First-principles data

r2SCAN meta-GGA gives Sc4Ir2Au (R-3m) a unscreened plasma energy of free electrons of 3.79 eV, a least unscreened plasma energy over polarisations of 3.68 eV, a lowest plasmon of 12.31 eV, a sunlight absorbed by an opaque piece of 48 %, a daylight through a 10 nm film of 27 % and a width of hyperbolic range of 0.00 eV.
r2SCAN meta-GGA gives intermetallic Co3Rh4 (I4/mmm) a unscreened plasma energy of free electrons of 6.48 eV, a least unscreened plasma energy over polarisations of 5.22 eV, a lowest plasmon of 22.80 eV, a plasmonic quality −ε1/ε2 at 633 nm of 0.56, a sunlight absorbed by an opaque piece of 26 % and a daylight through a 10 nm film of 16 %.
r2SCAN meta-GGA predicts that intermetallic Nb5Mo4Al (P4/mmm) has a unscreened plasma energy of free electrons of 4.48 eV, a least unscreened plasma energy over polarisations of 3.30 eV, a lowest plasmon of 15.14 eV, a plasmonic quality −ε1/ε2 at 633 nm of 0.09, a sunlight absorbed by an opaque piece of 35 % and a daylight through a 10 nm film of 15 %.
r2SCAN meta-GGA predicts that intermetallic Nb3Ru (P4/mmm) has a unscreened plasma energy of free electrons of 6.03 eV, a least unscreened plasma energy over polarisations of 5.77 eV, a lowest plasmon of 10.79 eV, a plasmonic quality −ε1/ε2 at 633 nm of 0.25, a sunlight absorbed by an opaque piece of 31 % and a daylight through a 10 nm film of 11 %.